PET-OMat-S (machine-learned potential) run on Mg4LaAl3 (P4/mmm) finished: lowest zone-centre optic mode frequency (negative when imaginary) = 82.58 cm^-1
r2SCAN meta-GGA run on ZnSbAsO6 (P-31c) finished: E above hull = 53 meV/atom, cohesive energy = 4.11 eV/atom, density = 6.14 g/cc, formation energy with SOC = -1.449 eV/atom
r2SCAN meta-GGA run on Ca2NiCoN2 (P42/mnm) finished: μ_Ni = -0.37 μ_B, μ_Co = 1.20 μ_B
HSE06 hybrid DFT run on Ba2SeS (R-3m), (10-14) surface, ending in Ba2SeS over Ba2SeS, from the bulk band edges finished: surface electron affinity = 1.97 eV
HSE06 hybrid DFT run on TlCo2O4 (P2/m) finished: magnitude of the largest Co magnetic moment within atomic spheres = 1.01 μ_B
HSE06+SOC run on GaN–Al0.5625Ga0.4375N heterointerface grown on GaN(10−10) (remark: this method failed a lab check: barrier for holes) finished: valence-band edge of GaN above that of Al0.5625Ga0.4375N = 0.341 eV
mBEEF run on BeCdSe2 (Cm), -0.75% biaxial strain in the (010) plane finished: E_strained − E_unstrained = 1.025 meV/atom, mean in-plane normal stress in the tension-positive convention = -0.936 GPa
r²SCAN with HSE06 band edges run on ordered CdSiAs0.5P1.5 (C2), Si vacancy (VSi), in the growth that favours it most (remark: further charges may be stable) finished: energy of formation for net charge +3 with the electron chemical potential at the VBM = 1.54 eV, energy of formation for net charge +2 with the electron chemical potential at the VBM = 1.14 eV, energy of formation for net charge +1 with the electron chemical potential at the VBM = 1.65 eV, energy of formation for net charge 0 with the electron chemical potential at the VBM = 2.30 eV, energy of formation for net charge -1 with the electron chemical potential at the VBM = 3.89 eV, energy of formation for net charge -2 with the electron chemical potential at the VBM = 5.29 eV
r2SCAN meta-GGA run on CeInOSe2 (P4/nmm) finished: Ce–O nearest-neighbor distance = 2.35 Å, In–Se nearest-neighbor distance = 2.62 Å
r2SCAN meta-GGA run on SrHf7O15 (P1) finished: computed minimum vertical band gap in the presence of SOC = 4.78 eV
r²SCAN with HSE06 band edges run on BaZnAsF (P4/nmm), Zn on Ba's site finished: 0–0 transition energy for hole capture starting from charge state -1 = 0.83 eV, relaxation energy for hole capture in charge state -1 = 0.37 eV, average phonon energy ⟨ħω⟩ for hole trapping at a defect of charge -1 = 16 meV, lower bound on the Huang–Rhys factor S for hole capture in charge state -1 = 23.1, classical activation energy for non-radiative capture of a hole by the defect with charge -1 = 0.15 eV, luminescence band maximum for radiative capture of a hole by the defect with charge -1 = 0.47 eV
r2SCAN meta-GGA run on antiperovskite Co3GaN finished: ratio of absorption cross-section to particle volume for a small sphere suspended in water at wavelengths of 400 to 700 nm = 14 μm²/μm³, ratio of absorption cross-section to particle volume for a small sphere suspended in water at wavelengths of 700 to 1350 nm = 3.9 μm²/μm³